Within an estimate of Eu²⁺'s light (r2SCAN+U ΔSCF and a learned potential's force constants), LiSrBr2Cl (Pnma) is found to have an estimated energy difference between the Eu(II) absorption and emission maxima of 0.12 eV and an estimated Eu²⁺ emission bandwidth at 300 K of 134 meV.